Computed values

formula  space group  theory  remark  result
ScMg2Ga6  #191  r²SCAN  -  L* 88; redness (a*) -1; yellowness (b*) -1; colour coordinate C* (CIELAB) 2
HfTi2S2Se4  #156  LDA  doubtful: it includes the strain energy of another functional's geometry  E_form -1.4 eV/atom
LaTiNO2  #24  r²SCAN+D3(BJ)  -  min. optical phonon freq. at Γ (imag. as negative) 29.76 cm-1; average high-frequency dielectric constant 7.710; orientationally averaged refractive index in the long-wavelength limit 2.777
V2RuIr5  #38  r²SCAN  -  L* 85; redness (a*) 0.00; yellowness (b*) -4; colour coordinate C* (CIELAB) 4